[r2SCAN meta-GGA] strontium hafnate (SrHfO₃) [Cmcm]: longest distance from Hf to its first shell of neighbours = 2.081 Å